At the r2SCAN level, Sr2VWO6 (P4/mmm) shows a width of the transparency window above the lowest plasmon of 0.74 eV, a width of the photon-energy interval showing hyperbolic behaviour of 0.24 eV, a chroma C* of 63, a CIELAB lightness of 42, an a* (CIE 1976 L*a*b*) of 61 and a color coordinate b* of 16.

According to r2SCAN, N2Nd3O (Immm, #71) has a width of the transparency window above the lowest plasmon of 0.50 eV, a width of the photon-energy interval showing hyperbolic behaviour of 0.00 eV, a chroma C* of 31, a CIELAB lightness of 32, an a* (CIE 1976 L*a*b*) of 18 and a color coordinate b* of -25.